Computed values

Rh4Ni3Ag (P-4m2) by MACE-MPA-0 (machine-learned potential) => volume of the unit cell 107.9 Å³, number of formula units Z 1
MgTaS3 (Cmcm) by DFT (PBE) => volume of the unit cell (Z = 4) 352.6 Å³, volume per atom 17.63 Å³
Ag2CuSbTe4 (I-42m) by DFT (r2SCAN) => volume of the unit cell (Z = 2) 501.0 Å³, volume per atom 31.32 Å³
KVBr6 (C2/c) by r2SCAN+rVV10 => volume of the unit cell (32 atoms) 905.6 Å³